Task: estimate the WC result for CsLaSn2S6 [P4/mmm].
Answer: volume of the conventional unit cell 254.6 Å³ and number of atoms in the cell 10

Q: What does PBEsol give for bcc vanadium metal?
A: The volume of the conventional unit cell (2 atoms) is 26.09 Å³.

Task: estimate the MACE-MPA-0 (machine-learned potential) result for BaCaTiRuO6 [Pmmm].
Answer: volume of the conventional unit cell 126.0 Å³, number of atoms in the cell 10 and volume per atom 12.60 Å³

Q: What does PBE give for Ni3Cu3In2 [R-3m]?
A: The volume of the conventional unit cell (hexagonal axes, Z = 3) is 328.6 Å³.

Task: estimate the revTPSS result for rock salt zinc monoxide [Fm-3m].
Answer: volume of the conventional unit cell (Z = 4) 78.49 Å³ and volume per atom 9.811 Å³

Q: What does r2SCAN give for TaCo2Ni [I-4m2]?
A: The volume of the conventional unit cell is 97.04 Å³ and the number of atoms in the cell is 8.

Q: What does PBEsol give for VW3Ge2Si6 [Cm]?
A: The volume of the conventional unit cell is 326.9 Å³, the number of atoms in the cell is 24 and the volume per atom is 13.62 Å³.

Q: What does r2SCAN give for ThIrP [I4_1md]?
A: The volume of the conventional unit cell (Z = 4) is 240.6 Å³ and the volume per atom is 20.05 Å³.

Task: estimate the PBEsol result for Cs2TeCl4Br2 [I4/mmm].
Answer: volume of the conventional unit cell 595.1 Å³, number of atoms in the cell 18 and volume per atom 33.06 Å³

Q: What does r²SCAN+U give for RbCuCl2F [I4/mcm]?
A: The volume of the conventional unit cell is 434.6 Å³, the number of atoms in the cell is 20 and the volume per atom is 21.73 Å³.

Task: estimate the PET-OMAD-S (machine-learned potential) result for ZrVC2 [P4/mmm].
Answer: volume of the conventional unit cell 43.32 Å³, number of formula units Z 1 and volume per atom 10.83 Å³

Q: What does r2SCAN give for La3YV4O16 [C222]?
A: The volume of the conventional unit cell (Z = 2) is 706.6 Å³.

Q: What does GFN1-xTB (tight binding) give for GeSi3 [Pmm2]?
A: The volume of the conventional unit cell is 180.4 Å³, the number of formula units Z is 2 and the volume per atom is 22.55 Å³.

Task: estimate the r2SCAN result for Pd2AuAg2In2 [C2/m].
Answer: volume of the conventional unit cell (Z = 2) 248.6 Å³

Q: What does HISS give for MoAl5 [R32]?
A: The volume of the conventional unit cell (hexagonal axes, Z = 3) is 270.1 Å³ and the volume per atom is 15.00 Å³.

Task: estimate the r²SCAN+rVV10 result for CsLiPaSe3 [Cmcm].
Answer: volume of the conventional unit cell (Z = 4) 727.2 Å³ and volume per atom 30.30 Å³

Q: What does PET-MAD-S 1.6+D3(BJ) (machine-learned potential) give for Na2CaOF2 [P4/mmm]?
A: The volume of the conventional unit cell (Z = 1) is 96.85 Å³.

Task: estimate the rev-vdW-DF2 result for CuSn2Zn3O6 [P4mm].
Answer: volume of the conventional unit cell (Z = 1) 180.8 Å³

Task: estimate the HSE06 result for CsRbLi2S2 [P4mm].
Answer: volume of the conventional unit cell 150.5 Å³, number of formula units Z 1 and volume per atom 25.08 Å³

Q: What does PET-OMAD-S+D3(BJ) (machine-learned potential) give for WMoS2Se2 [Cm]?
A: The volume of the conventional unit cell (24 atoms) is 422.6 Å³.

Task: estimate the PBEsol result for Fe2RhCo [Fm-3m].
Answer: volume of the conventional unit cell 193.1 Å³ and number of atoms in the cell 16

Task: estimate the optPBE-vdW result for KCs2P [Fm-3m].
Answer: volume of the conventional unit cell (Z = 4) 633.1 Å³

Q: What does HSE06 give for RbLiCuAlSnS5 [P222_1]?
A: The volume of the conventional unit cell is 453.8 Å³ and the number of atoms in the cell is 20.

Q: What does MACE-MPA-0 (machine-learned potential) give for PbMg2Se2Te [Immm]?
A: The volume of the conventional unit cell is 314.4 Å³ and the number of formula units Z is 2.